Calculated properties

monoclinic Ag1 O6 Sc1 Si2 (space group #15), 600 K
functional: r²SCAN
cubic forces at classical thermal displacements percent of harmonic: 20
four phonon percent of heat carrying phonons scattering: 26
tunnelling percent of conductivity: 38

ZrTi3Ir4 (space group P4/mmm)
functional: r²SCAN
mean Bader basin volume (Zr): 12.7 Å³
mean Bader basin volume (Ti): 9.1 Å³
mean Bader basin volume (Ir): 21.3 Å³

triclinic Cl9 In1 Li1 Nb3(001) surface (space group #2), Cl-terminated, with In and Cl beneath, from the bulk band edges
functional: HSE
surface ionization energy: 4.97 eV

MnAsO4 (space group Pnc2)
functional: r2SCAN+U
electron effective mass: 3.80 electron masses

monoclinic Al4 Ge1 O8 (space group #12), O_i
functional: r2SCAN with HSE06 band edges
transition level above valence band (+1/0): 1.33 eV
transition level below conduction band (+1/0): 4.61 eV
transition level above valence band (0/-1): 2.48 eV
transition level below conduction band (0/-1): 3.47 eV
transition level above valence band (-1/-2): 3.08 eV
transition level below conduction band (-1/-2): 2.87 eV

tetragonal Ga1 Ge1 Ru2 (space group #123)
functional: r²SCAN
electrons per atom (filled shells, Ge 4s): 1.2
band centre from the Fermi level (filled shells, Ge 4s): -9.80 eV
electrons per atom (filled shells, Ge 4p): 2.5
band centre from the Fermi level (filled shells, Ge 4p): -4.56 eV

cubic cesium hexafluorostannate (Cs2SnF6) (space group #225), K_Cs, dopant: K, 12.5%
functional: HSE12
calculated widest gap near the Fermi level: 8.700 eV
calculated gap between filled and empty levels: 8.700 eV

tetragonal Al2 Fe1 Ir2 Mn1 Ta2 (space group #115)
functional: LDA
density of states within about 0.2 eV of the Fermi level: 0.267 states/eV per atom
spin polarisation near the Fermi level: 60.21 %
shear modulus (Hill average): 109.2 GPa
Young's modulus (Hill average): 287.6 GPa
elastic constant C11: 416.5 GPa
elastic constant C12: 166.3 GPa

hexagonal Al6 Sc1 Zr2 (space group #191)
functional: r²SCAN
resistivity times mean free path along worst axis: 38.8 ×10⁻¹⁶ Ω m²

hexagonal Au2 Ca1 Pd3 (space group #191)
functional: r²SCAN
states at the Fermi level: 0.45 per eV per atom

zinc-blende GaAs (space group F-43m), electrons
functional: r2SCAN with spin–orbit coupling
Seebeck coefficient at 900 K (doping 1e+18 per cm³): -347 μV/K
Seebeck coefficient at 900 K (doping 1e+19 per cm³): -220 μV/K
Seebeck coefficient at 900 K (doping 1e+20 per cm³): -175 μV/K

tetragonal zinc cyanamide (ZnCN2) (space group #122), P_N
functional: r2SCAN with HSE06 band edges
remark: further charges may be stable
unpaired electrons (charge +1): 1
unpaired electrons (charge 0): 0.00

rhombohedral Cu1 Eu1 Ir1 Zn1 (space group #160)
functional: GGA-PBEsol
formation energy: -0.24 eV per atom

triclinic Ni1 O7 P2 Zn1 (space group #2), 600 K
functional: r2SCAN+U
lattice thermal conductivity: 2.3 W/(m K)
isotopically pure lattice thermal conductivity: 2.3 W/(m K)
lattice thermal conductivity in 100 nm grains: 1.9 W/(m K)
lattice thermal diffusivity: 0.67 mm²/s
isochoric heat capacity: 3.37 MJ/(m³ K)
heat capacity weighted anharmonic linewidth percent of frequency: 4.6

monoclinic Mo1 O4 Zr1 (space group #14)
functional: SCAN
density: 5.99 g/cm³
states at Fermi level: 0.10 per eV per atom

inverse Heusler Fe2NiGa, Fe_Ga^{0}, supercell of 32 atoms
functional: r²SCAN
density of states within about 0.4 eV of the Fermi level: 0.552 states/eV per atom
spin polarisation near the Fermi level: -34.54 %
net spin moment of the cell: 46.13 μB
largest spin moment on one atom: 3.013 μB

cubic B1 Co6 Hf2 (space group #225)
functional: r²SCAN
log moment slope with log volume: 1.28
hydrostatic bulk modulus: 222 GPa

rhombohedral Ga4 Hg1 Sb4 Te1 (space group #160)
functional: r²SCAN
electron-phonon coupling λ with 0.05 holes per atom in r2SCAN: 0.211
logarithmic mean energy of the phonons that couple with 0.05 holes per atom in r2SCAN: 10.6 meV
superconducting temperature by anisotropic theory with 0.05 holes per atom in r2SCAN: 0.0 K
superconducting temperature with 0.05 holes per atom in r2SCAN: 0.0 K

Cd2UWO8 (space group Cmmm)
functional: r²SCAN
volume: 13.5 Å³ per atom

tetragonal As4 Ca2 Rh3 Zn1 (space group #115)
functional: r²SCAN
unscreened plasma energy of free electrons: 4.13 eV
least unscreened plasma energy over polarisations: 2.58 eV
lowest plasmon: 17.19 eV
plasmonic quality −ε1/ε2 at 633 nm: 0.48
sunlight absorbed by an opaque piece: 43 %
daylight through a 10 nm film: 44 %

monoclinic Ac2 K3 Pu1 S6 (space group #12)
functional: HSE
calculated least direct gap: 3.05 eV

Sr3ScBi3 (space group C2/m)
functional: HSE
calculated least direct gap: 1.34 eV
calculated band gap with spin-orbit coupling: 0.85 eV
calculated least direct gap with spin-orbit coupling: 1.12 eV

tetragonal Al8 Cr4 Sm1 (space group #139)
functional: r²SCAN
shear modulus: 85 GPa
Young's modulus: 198 GPa

YGaSn (space group I41md)
functional: r²SCAN
colour CIELAB (L*): 77
colour CIELAB (a*): 5
colour CIELAB (b*): 6
colour CIELAB (C*): 8

tetragonal ordered Mg0.5Hg0.5SiAs2 (space group #82)
functional: HSE
volume: 23.7 Å³ per atom

ScTiCo4 (space group F-43m)
functional: r²SCAN
Curie temperature: 834 K
mean field temperature: 1220 K
Curie Weiss temperature: 1220 K
magnon bandwidth: 881 meV

Ba2Cu3InGe4 (space group P-4m2)
functional: r²SCAN
states at the Fermi level per eV per atom of its element (Ba 5d): 0.31
states at the Fermi level per eV per atom of its element (Cu 3d): 0.15
states at the Fermi level per eV per atom of its element (In 5s): 0.030
states at the Fermi level per eV per atom of its element (In 5p): 0.10
states at the Fermi level per eV per atom of its element (Ge 4s): 0.030
states at the Fermi level per eV per atom of its element (Ge 4p): 0.47

CsCaTlF4 (space group I4mm)
functional: GGA-PBEsol
volume: 20.0 Å³ per atom

tetragonal B4 Cs1 H16 Y1 (space group #88)
functional: r²SCAN
field gradient Vzz (B): -0.73 ×10²¹ V/m²
field gradient's asymmetry (B): 0.19
quadrupole coupling size (B): 0.717 MHz
highest NQR line (B): 0.360 MHz

monoclinic Fe1 Mn2 O12 P3 (space group #15), 300 K
functional: r2SCAN+U
lattice thermal conductivity (b): 1.8 W/(m K)
lattice thermal conductivity (c): 1.2 W/(m K)

interface between palladium silicide and zinc telluride (001)
functional: r²SCAN
interface energy: 0.95 J/m²

orthorhombic La2 O7 Sb1 Sc1 (space group #74)
functional: r²SCAN
electronic permittivity: 4.22
ionic permittivity: 15.6
refractive index: 2.05
birefringence: 0.014
reflectance below the gap: 0.119
electronic polarisability: 18.8 Å³ per formula unit